Simulation summary

Crystal  System  Theory  Remark  Result
gallium replacing silicon at the interface between Er3Si5(0001) and Si(111)  1.3×10¹⁴ per cm²  HSE06  a nearly equal site gives another shift; an idealized interface; the same calculation in r2SCAN failed its lab check  electron barrier 0.42 eV; hole barrier 0.73 eV
CaSn–amorphous HfO2 interface  -  r²SCAN with HSE06 band edges  a learned potential made the glass; doubtful  hole barrier 4.573 eV